r2SCAN+rVV10 run on NiO₄F₂ (Pca2₁, orthorhombic) finished: isochoric heat capacity (50 K) = 42.0 J/(mol K), isochoric heat capacity (100 K) = 83.3 J/(mol K), isochoric heat capacity (200 K) = 123.9 J/(mol K), isochoric heat capacity (298 K) = 140.7 J/(mol K), isochoric heat capacity (600 K) = 158.9 J/(mol K), isochoric heat capacity (1000 K) = 167.3 J/(mol K)
r2SCAN run on Sc2SiS (R-3m) finished: isochoric heat capacity (50 K) = 12.4 J/(mol K), isochoric heat capacity (100 K) = 44.4 J/(mol K), isochoric heat capacity (200 K) = 78.4 J/(mol K), isochoric heat capacity (298 K) = 89.2 J/(mol K), isochoric heat capacity (600 K) = 96.8 J/(mol K), isochoric heat capacity (1000 K) = 98.8 J/(mol K)
r2SCAN run on half-Heusler PtMnSb finished: isochoric heat capacity (50 K) = 27.0 J/(mol K), isochoric heat capacity (100 K) = 53.7 J/(mol K), isochoric heat capacity (200 K) = 68.4 J/(mol K), isochoric heat capacity (298 K) = 71.7 J/(mol K), isochoric heat capacity (600 K) = 74.1 J/(mol K), isochoric heat capacity (1000 K) = 74.7 J/(mol K)
r2SCAN+rVV10 run on Mg2Al2Se4S (P-3m1) finished: isochoric heat capacity (50 K) = 54.0 J/(mol K), isochoric heat capacity (100 K) = 120.6 J/(mol K), isochoric heat capacity (200 K) = 182.7 J/(mol K), isochoric heat capacity (298 K) = 203.4 J/(mol K), isochoric heat capacity (600 K) = 218.7 J/(mol K), isochoric heat capacity (1000 K) = 222.3 J/(mol K)